First-principles data

r2SCAN run on SrRh2IrGa4 [R-3m, #166] finished: shear modulus = 55.1 GPa, Young's modulus = 140 GPa, Poisson ratio = 0.27, density = 8.89 g/cm³, hydrostatic bulk modulus = 94.5 GPa, universal anisotropy index = 0.89
r2SCAN+rVV10 run on TaRu(101)/lead selenide (100) junction finished: shortest distance across = 2.52 Å, interface dipole = 0.642 eV
r2SCAN run on Ca2Rh3GaSi4 [P-4m2, #115] finished: states at the Fermi level per eV per atom of its element (Ca 3d) = 0.38, states at the Fermi level per eV per atom of its element (Rh 4d) = 0.59, states at the Fermi level per eV per atom of its element (Ga 4s) = 0.036, states at the Fermi level per eV per atom of its element (Ga 4p) = 0.18, states at the Fermi level per eV per atom of its element (Si 3p) = 0.46
r2SCAN+rVV10 run on defect chalcopyrite HgIn2Te4 finished: highest phonon frequency = 184 cm-1, highest longitudinal phonon frequency at gamma = 184 cm-1, mean phonon frequency = 100 cm-1, Debye temperature of the mean phonon frequency = 192 K, widest phonon gap = 14 cm-1, zero point energy = 18.6 meV/atom
r2SCAN run on MgLu2GeO6 [R3, #146] finished: volume = 11.1 Å³ per atom
rVV10 run on γ-PdCl2 [P21/c, #14], two-dimensional (2D) nanosheet, thickness of 4 layers finished: hole mass (harmonic mean over directions) = 1.422 m_e
PBEsol run on TaAsP [P4/nmm, #129] finished: lowest optical phonon at the zone centre (negative if imaginary) = 103.1 cm⁻¹, resistivity from phonons at 300 K (in the basal plane) = 27.12 μΩ cm, resistivity from phonons at 300 K (along c) = 59.26 μΩ cm, electron-phonon coupling constant λ = 0.693, electrons' mean free path at 300 K = 4.195 nm
r2SCAN+rVV10 run on strontium(10-10)/Ba2ZrO4(001) junction (remark: this method failed a lab check: work of separation) finished: work of separation = 0.70 J/m²
r2SCAN+rVV10 run on AcH2Br [P-3m1] finished: exfoliation energy = 12.1 meV/Å², exfoliation energy = 23 meV/atom, layer ionisation energy = 6.74 eV
derived from diffusion Monte Carlo on cohesion (with LDA's fixed nodes) and from the RPA on formation and cohesion (on r2SCAN's orbitals) run on BaMg2Sb2 [P-3m1, #164] finished: shortfall of the RPA's cohesive energy = -0.01 eV per atom
r2SCAN run on Pd6Si [Cmcm, #63] finished: absorption of a small sphere in water (400 to 700 nm) = 16 μm²/μm³, absorption of a small sphere in water (700 to 1350 nm) = 4.2 μm²/μm³
r2SCAN run on Ho2CuGe4O12 [P-1, #2] finished: bulk modulus = 103 GPa
r2SCAN with HSE06 band edges run on YIn3S6 [P21/m], Y vacancy, in the growth that favours it most (remark: further charges may be stable) finished: formation energy with Fermi level at valence band top (charge +1) = -0.04 eV, formation energy with Fermi level at valence band top (charge -1) = 1.74 eV, formation energy with Fermi level at valence band top (charge -3) = 4.36 eV
N12 run on LuCuO2 [R-3m, #166] finished: lowest optical phonon at the zone centre (negative if imaginary) = 107.9 cm⁻¹, mean electronic relative permittivity = 4.654, long-wavelength refractive index (mean over directions) = 2.157, birefringence (extraordinary less ordinary index) = -0.131
PBEsol run on Ir4BeSi2 [Pnma, #62] finished: energy of formation = -0.63 eV per atom
r2SCAN+rVV10 run on PrMg2(100)/SnF3(100) junction finished: shortest distance across = 1.88 Å, interface dipole = -1.30 eV